Formula	Symmetry	Method	Result
Zr4CuZn	P4/mcc, tetragonal	r²SCAN	unit cell volume 234.0 Å³; number of formula units Z 2; volume per atom 19.50 Å³
Pt3PdGeSi3	Pm, monoclinic	r²SCAN	cell volume V 122.9 Å³; number of atoms in the cell 8
LiCoGe	P-3m1	r²SCAN	conventional cell volume (Z = 2) 71.88 Å³; volume per atom 11.98 Å³
BaPtP2O7	C2/c, monoclinic	r2SCAN+rVV10	cell volume V (Z = 4) 623.0 Å³
Ga2Al3S8	C2/m, monoclinic	MACE-MPA-0 (machine-learned potential)	volume of the conventional unit cell (Z = 2) 501.0 Å³; volume per atom 19.27 Å³
Ce2NiSi3	P-6m2, hexagonal	MACE-MPA-0 (machine-learned potential)	unit cell volume (Z = 1) 116.5 Å³; volume per atom 19.41 Å³
LaMgB8	Pmmm	PBE	unit-cell volume 103.4 Å³; number of atoms in the cell 10
BeIn2SiN4	I-42m, tetragonal	PET-OMAD-S (machine-learned potential)	cell volume V (16 atoms) 186.1 Å³; volume per atom 11.63 Å³
Hf26C	Im-3m, cubic	r²SCAN	unit cell volume 1179 Å³; number of formula units Z 2
Cs2AgAuTe2	P-6m2	HSE12	unit-cell volume (Z = 1) 224.6 Å³; volume per atom 37.44 Å³
AlVTe2O8	P2_1/c, monoclinic	r²SCAN	unit cell volume 628.8 Å³; number of formula units Z 4
Ga4Al3InAs6Sb2	Cm, monoclinic	r²SCAN	unit-cell volume 800.7 Å³; number of atoms in the cell 32
TlFeSi2O6	C222, orthorhombic	PBE+U	cell volume 319.0 Å³; number of atoms in the cell 20
CoNiAu2Sn8	I4/mmm, tetragonal	r2SCAN+rVV10	cell volume (24 atoms) 531.9 Å³
HgV4O10	C2/m	r²SCAN	volume of the unit cell 780.6 Å³; number of formula units Z 4
K2IrC2	P-3m1	r²SCAN	conventional cell volume 122.0 Å³; number of atoms in the cell 5